First-principles data

Nb7Au (P4/mmm); GGA-PBEsol; D(E) averaged from about 0.2 eV below to about 0.2 eV above E_F: 0.885 states/eV per atom; Hill-averaged shear modulus G_H: 47.93 GPa; Hill-averaged Young's modulus: 132.6 GPa; C11: 262.6 GPa; C12: 153.7 GPa; C13: 148.9 GPa
Pd3AgCu2 (P-3m1), +1.2% shear strain between [11-20] and [0001]; vdW-DF-cx; D(E) averaged from about 0.2 eV below to about 0.2 eV above E_F: 0.473 states/eV per atom